r2SCAN+U run on tetragonal Mn₄OF₆ (P4₂/nmc) finished: vibrational entropy at 50 K = 16 J/(mol K), vibrational entropy at 100 K = 72 J/(mol K), vibrational entropy at 200 K = 187 J/(mol K), vibrational entropy at 298 K = 277 J/(mol K), vibrational entropy at 600 K = 454 J/(mol K), vibrational entropy at 1000 K = 592 J/(mol K)